r²SCAN+rVV10 gives amorphous Se₀.₅₈Sb₀.₄₂ (remark: a learned potential made the glass; this method failed its lab check; its conductivities tend to be low) an Allen–Feldman κ at 600 K of 0.182 W m⁻¹ K⁻¹.
r²SCAN+rVV10 predicts that amorphous Nb₀.₇₆Hf₀.₂₄Ox (remark: a learned potential made the glass; this method failed its lab check; its conductivities tend to be low) has an Allen–Feldman κ at 100 K of 0.363 W m⁻¹ K⁻¹, an Allen–Feldman κ at 150 K of 0.498 W m⁻¹ K⁻¹, an Allen–Feldman κ at 200 K of 0.596 W m⁻¹ K⁻¹, an Allen–Feldman κ at 250 K of 0.668 W m⁻¹ K⁻¹, an Allen–Feldman κ at 400 K of 0.792 W m⁻¹ K⁻¹ and an Allen–Feldman κ at 500 K of 0.833 W m⁻¹ K⁻¹.